Zn2VIO7 (Pc) by r2SCAN+SOC → band gap E_g including spin-orbit coupling (r2SCAN) 3.05 eV
Ta-W-Mo-Cr compound TaWMoCr (F-43m) by r2SCAN → per-atom electron population of the occupied Ta(5d) states 3.9, occupied Ta 5d band centre relative to E_F -2.43 eV, per-atom electron population of the occupied W(5d) states 4.8, occupied W 5d band centre relative to E_F -2.63 eV, per-atom electron population of the occupied Mo(4d) states 5.3, occupied Mo 4d band centre relative to E_F -2.59 eV
K2Pb(SO4)2 (R-3m), N on O's site, site 6c at 0 0 0.33 by r2SCAN with HSE06 band edges → (2+/+) level relative to the valence band maximum 1.53 eV, (2+/+) level's depth below the conduction band minimum 4.53 eV, (+/0) level relative to the valence band maximum 1.60 eV, (+/0) level's depth below the conduction band minimum 4.46 eV, (0/−) level relative to the valence band maximum 2.09 eV, (0/−) level's depth below the conduction band minimum 3.97 eV
BaZnOS(010)/CaZnF4(101) interface by r2SCAN+rVV10 → work of separation 0.77 J/m², minimum distance across the interface d_min 2.33 angstrom, interface dipole barrier 0.37 eV
MgMn2(PO4)2F2 (P1) by r2SCAN+U → V_zz(Mg) 1.54 ×10²¹ V/m², electric field gradient asymmetry η at the magnesium nucleus 0.76, abs(C_Q) for Mg 7.40 MHz, highest ν_NQR(Mg) 2.04 MHz
fcc Ca by r2SCAN → modulus of elasticity in shear 9.0 GPa, Young's modulus 23.1 GPa, Poisson coefficient 0.28, D_calc 1.54 g/cm³, bulk modulus 17.7 GPa, elastic anisotropy (universal index) 3.3; vs observed: shear modulus 7.85 GPa (0 K), Young's modulus 20 GPa (fcc), Poisson's ratio 0.31 (348 K), density 1.55 g/cm³ (fc cubic, 293 K), bulk modulus 17.2 GPa (fcc, 298 K, annealed)
magnesium cobalt aluminum oxide (MgCo3Al8O16) (P-4m2) by r2SCAN+U → modulus of elasticity in shear 102 GPa, Young's modulus 263 GPa
lithium scandium rhodium oxide (Li3Sc3RhO8) (R-3m) by HSE06 → calculated minimum vertical gap between the valence and conduction bands 1.82 eV